MnTe5F [P-1] by rev-vdW-DF2 => cell volume V (7 atoms) 190.2 Å³
Sc2AgCu [Cmcm] by DFT-LDA => cell volume V (16 atoms) 274.9 Å³
LaCo3Pd2 [Cmmm] by r2SCAN+rVV10 => cell volume V (12 atoms) 193.1 Å³
Co3Mn4Pt [Im-3m, #229] by HISS (remark: doubtful) => cell volume V 237.6 Å³, number of atoms in the cell 16, volume per atom 14.85 Å³
IrRh3Zr2 [R-3m, #166] by r²SCAN => cell volume V (hexagonal axes) 297.0 Å³, number of atoms in the cell 18
CaGe2MgPd2 [P-3m1, #164] by r²SCAN => cell volume V 113.5 Å³, number of formula units Z 1
La6CoCu2 [P21/c] by r²SCAN => cell volume V 537.7 Å³, number of atoms in the cell 18
RhTe5Ti3 [R3m, #160] by r2SCAN+rVV10 => cell volume V (hexagonal axes) 643.1 Å³, number of atoms in the cell 27, volume per atom 23.82 Å³
Ag2CaMg [Fm-3m, #225] by GGA-PBEsol => cell volume V 336.2 Å³, number of formula units Z 4, volume per atom 21.01 Å³
titanium(IV) oxide [Pnma, #62] by GGA-PBE => cell volume V 203.8 Å³, number of atoms in the cell 12
InLiP [P-3m1, #164] by GGA-PBEsol => cell volume V 123.4 Å³, number of formula units Z 2
CoHfSi [Pnma, #62] by r²SCAN => cell volume V (12 atoms) 170.0 Å³
SrSc2S4 [Pnma] by r²SCAN => cell volume V 607.6 Å³, number of atoms in the cell 28
OTe3Zn4 [P-43m, #215] by HSE => cell volume V (Z = 1) 189.9 Å³, volume per atom 23.73 Å³
Al4NiSi [P4/mmm, #123] by DFT-LDA => cell volume V 95.22 Å³, number of formula units Z 1
BiCa6Ga17La6O6S36 [P1, #1] by HSE => cell volume V 1614 Å³, number of formula units Z 1
O5SbTa [C2/m, #12] by PBE+U => cell volume V 404.3 Å³, number of formula units Z 4
In4Al2NAs5 [Pm] by r²SCAN => cell volume V 288.8 Å³, number of atoms in the cell 12
Al3Nb2Ni [R-3m, #166] by GGA-PBEsol => cell volume V (hexagonal axes) 263.4 Å³, number of atoms in the cell 18, volume per atom 14.63 Å³
Ir2MoNbSi2 [Pmc21, #26] by GGA-PBE (remark: doubtful) => cell volume V (Z = 2) 177.4 Å³
AsBeK2PRb2 [R3m, #160] by GGA-PBEsol => cell volume V (hexagonal axes, Z = 3) 721.4 Å³
Ge5Rh3Tm2 [C2/c, #15] by r²SCAN => cell volume V 696.0 Å³, number of atoms in the cell 40
Sb2S3 [R-3m] by r2SCAN+rVV10 => cell volume V (hexagonal axes, 15 atoms) 365.4 Å³
Ge4HfSi4Ti2Zr [C2, #5] by GGA-PBEsol => cell volume V 378.3 Å³, number of atoms in the cell 24